Calculated properties

O4 Pb1 Sr2 in Pbam, No. 55; DFT (PBEsol); volume of the conventional unit cell (14 atoms): 216.6 Å³
MnAs2O6 in P-31m; HSE06 hybrid DFT; volume of the conventional unit cell (Z = 1): 94.05 Å³; volume per atom: 10.45 Å³